According to HSE06 + spin-orbit coupling, hole carriers in rhombohedral CaBi2HfO6 (R3, no. 146) (remark: The holes are so heavy that they may hop rather than move in bands, which the calculation assumes) has a Seebeck coefficient at 900 K (doping 1e+18 per cm³) of 838 μV/K, a Seebeck coefficient at 900 K (doping 1e+19 per cm³) of 640 μV/K, a Seebeck coefficient at 900 K (doping 1e+20 per cm³) of 441 μV/K and a Seebeck coefficient at 900 K (doping 1e+21 per cm³) of 243 μV/K. According to r2SCAN with HSE06 band edges, a PdSn3/AlGaN2 (10-10) Schottky junction (remark: this method failed its lab check) has an electron barrier of 2.01 eV and a hole barrier of 2.17 eV. According to PBEsol+DMFT, Co3Cu (Pmmn) has a theoretical band gap of 0.0 eV. According to r2SCAN meta-GGA, rhombohedral CaSn(CO3)2 (R-3, no. 148) has a hole mass (in the ab plane) of 4.0 m_e and a hole mass (along c) of 6.6 m_e.